{"compound": "ErYNCl3", "space_group": "C2/m", "method": "r2SCAN+rVV10", "mean electron mass [electron masses]": 1.50}
{"compound": "LiAc4AuO8", "space_group": "Cmmm", "method": "r²SCAN", "mean electron mass [electron masses]": 1.20}
{"compound": "CaSiO3", "space_group": "Imma", "method": "r²SCAN", "mean electron mass [electron masses]": 0.43}
{"compound": "Li2Ca2P6O18·8H2O", "space_group": "P-1", "method": "r²SCAN", "mean electron mass [electron masses]": 0.55}
{"compound": "Al2B2AsP3", "space_group": "Pm", "method": "GGA-PBEsol", "remark": "doubtful", "mean electron mass [electron masses]": 0.39}
{"compound": "SrTiF6", "space_group": "R-3m", "method": "r²SCAN", "mean electron mass [electron masses]": 11.00}
{"compound": "Ba2UVO6", "space_group": "R-3m", "method": "r2SCAN+U", "mean electron mass [electron masses]": 2.60}
{"compound": "CsGdCdO3", "space_group": "Cmcm", "method": "r²SCAN", "mean electron mass [electron masses]": 0.50}